DFT results

compound, symmetry, case, method, remark, result
orthorhombic AlTeI, "Pnnm, orthorhombic", -, r²SCAN+rVV10, -, electron effective mass for density of states calculations 1.59 m_e; lightest principal electron mass 0.14 m_e; maximum directional electron effective mass 22.26 m_e; splitting between the lowest and next conduction bands at the conduction band minimum 0.01 eV; DOS effective mass m_d* for holes 1.58 m_e; effective hole mass m_h* along the direction of smallest mass 0.39 m_e
Ti3Ni3BP2, P-62m, -, r2SCAN, -, E_f -0.9 eV per atom
tetragonal Cd3CrTe4, "I-42m, tetragonal", -, r2SCAN, -, E_f -0.4 eV per atom
tetragonal PbSnO2, "P4/nmm, tetragonal", "two-dimensional (2D) nanosheet, 2 layers", revPBE+D3(BJ), -, cleavage energy 0.7 J/m^2
orthorhombic U3Rh4Ge4, "Immm, orthorhombic", -, r2SCAN, -, crystallographic density D_x 11.31 g/cm3; energy relative to competing phases 8 meV per atom; cohesive energy 5.60 eV per atom; electronic density of states at the Fermi level N(E_F) 0.70 per eV per atom
monoclinic TlHgO2, "C2, monoclinic", -, r2SCAN, -, E_f -0.4 eV per atom
cubic DyMgCu4, "F-43m, cubic", -, "PBEsol, quasi-harmonic to first order", -, "average linear thermal expansion coefficient at 300 K (PBEsol) 14.7 ppm/K; mean linear CTE (300–1000 K, PBEsol) 15.3 ppm/K; GGA-PBEsol mean Grüneisen coefficient at 300 K 1.75; (∂P/∂T)_V at 300 K from PBEsol 4.63 MPa/K"
cubic K2Pb2S3, "I2_13, cubic", -, r2SCAN, -, E_f -1.0 eV per atom
(CNCl)(CCl4), P21/m, -, r²SCAN+D4, -, cell volume per atom 24 Å3/atom
ZrSSe, -, "two-dimensional (2D) nanosheet, two layers, turned 180°, S over Se", PET-MAD-S 1.6+D3(BJ) (machine-learned potential), -, adhesion energy between the two layers 0.232 J/m^2
Rb2SnTe5, I4/mcm, -, PBE, -, lightest principal electron mass 0.402 m_e; maximum directional electron effective mass 0.516 m_e; electron effective mass for density of states calculations 0.525 m_e; splitting between the lowest and next conduction bands at the conduction band minimum 0.27 eV; effective hole mass m_h* along the direction of smallest mass 2.781 m_e; highest hole effective mass in any crystal direction 3.052 m_e
rock salt titanium carbide, "Fm-3m, cubic", "+1.6% biaxial strain in the (110) plane, other dimensions held", rVV10, -, DOS within ~0.2 eV of E_F 0.156 states/eV per atom; mean Fermi velocity ⟨v_F⟩ 5.487 10⁵ m/s; polarization-averaged intraband plasma energy 3.516 eV; mean ρ_0 × λ over crystal directions 23.91 10⁻¹⁶ Ω m²; E_strained − E_unstrained 9.186 meV per atom; avg. in-plane stress (+ = tension) 8.850 GPa
rhombohedral Bi2RuTiO6, "R3, rhombohedral", -, LDA, doubtful: the gap is so narrow that the bands may be inverted, hole eff. mass (directional harmonic avg.) 1.517 m_e
monoclinic ZnIBr, "C2/m, monoclinic", -, r2SCAN, -, E_f -0.9 eV per atom
monoclinic KSmZrO4, "Pc, monoclinic", -, r²SCAN+rVV10, -, bulk modulus K 65 GPa
cubic NaTl3Cl4, "Pm-3m, cubic", -, r²SCAN+rVV10, -, calculated minimum vertical gap between the valence and conduction bands 2.32 eV
orthorhombic SrAuOBr, "Cmcm, orthorhombic", -, PBE, -, magnetic moment 0.0 Bohr magnetons per atom
UMn3B2, P6/mmm, -, r2SCAN, -, crystallographic density D_x 9.96 g/cm3; energy relative to competing phases 46 meV per atom; cohesive energy 4.89 eV per atom; electronic density of states at the Fermi level N(E_F) 0.58 per eV per atom
tetragonal RuCoNiAl3, "P4mm, tetragonal", -, SevenNet-0 (machine-learned potential), -, isotropic shear modulus μ (Hill approximation) 58.51 GPa; Young's modulus E in the Hill approximation 160.0 GPa; elastic stiffness constant C11 251.5 GPa; elastic stiffness constant C12 180.3 GPa; elastic stiffness constant C13 176.1 GPa; elastic stiffness constant C33 246.5 GPa
KPt3P4, P6/mmm, -, r2SCAN, -, E_f -0.5 eV per atom
Ru3Co4, C2/m, "(100) surface, 4.1 Å film", LDA, -, surface energy σ 3.2 J/m^2
Li3NbO4, I-43m, -, r2SCAN, -, crystallographic density D_x 3.99 g/cm3; energy relative to competing phases -35 meV per atom; cohesive energy 5.44 eV per atom
rhombohedral PbTiBr6, "R3, rhombohedral", "two-dimensional (2D) nanosheet, 4 layers", PBE+D3(BJ), -, cleavage energy 0.2 J/m^2
Lu2SiI2, R-3m, -, rev-vdW-DF2, -, E_f -1.1 eV per atom